DFT results

## gadolinium cobalt chloride (Gd4CoCl5) (space group No. 12)
r2SCAN+rVV10 results
conventional cell volume: 532.6 Å³
number of atoms in the cell: 20

## scandium tantalum carbide (ScTaC) (space group No. 59)
r2SCAN results
cell volume V (Z = 2): 92.58 Å³

## W-Re compound WRe (space group No. 131)
r2SCAN results
cell volume V: 123.6 Å³
number of formula units Z: 4
volume per atom: 15.45 Å³

## La4Ti3O12 (space group R-3)
MACE-MPA-0 (machine-learned potential) results
cell volume V (hexagonal axes): 714.2 Å³
number of formula units Z: 3

## titanium aluminum nitride (TiAl3N4) (space group No. 139)
r2SCAN results
unit cell volume (16 atoms): 138.7 Å³

## CdHg5SSe5 (space group No. 156)
Stillinger-Weber (force field) results
unit cell volume: 330.8 Å³
number of formula units Z: 1

## Ba2GaSbO6 (space group No. 225)
PET-OMAD-S (machine-learned potential) results
volume of the unit cell (40 atoms): 523.0 Å³

## W3ReS5Se3 (space group No. 156)
r2SCAN+D3(BJ) results
unit-cell volume (Z = 1): 225.5 Å³
volume per atom: 18.79 Å³

## PdS2Br6 (space group No. 2)
SevenNet-0+D3(BJ) (machine-learned potential) results
volume of the conventional unit cell (9 atoms): 255.4 Å³

## iron zinc oxide (Fe5ZnO8) (space group No. 216)
PET-OMat-S (machine-learned potential) results
unit cell volume: 632.2 Å³
number of atoms in the cell: 56

## Rh-Au-Al compound Rh2AuAl (space group No. 123)
HISS results
cell volume: 57.31 Å³
number of formula units Z: 1
volume per atom: 14.33 Å³

## Y-Zr-Ni-Al compound YZr2Ni3Al3 (space group No. 44)
PET-OMat-S (machine-learned potential) results
volume of the unit cell (Z = 4): 599.8 Å³

## As2Se2S (space group C2/m)
r2SCAN+rVV10 results
conventional cell volume: 474.2 Å³
number of formula units Z: 4

## Pt3IrSi2 (space group Cm)
PET-OMat-S (machine-learned potential) results
unit cell volume (Z = 2): 185.5 Å³

## NaLiB2C2 (space group No. 164)
r2SCAN results
conventional cell volume: 51.00 Å³
number of formula units Z: 1
volume per atom: 8.500 Å³

## Ta8Co2SiGe (space group P422)
vdW-DF3-opt2 results
unit cell volume: 189.3 Å³
number of formula units Z: 1